rhombohedral Hf2MnZn3 (R-3m) by r2SCAN → volume of the conventional unit cell (hexagonal axes) 583.9 Å³, number of atoms in the cell 36
cubic VNi6Al (Fm-3m) by r2SCAN → volume of the conventional unit cell (32 atoms) 347.8 Å³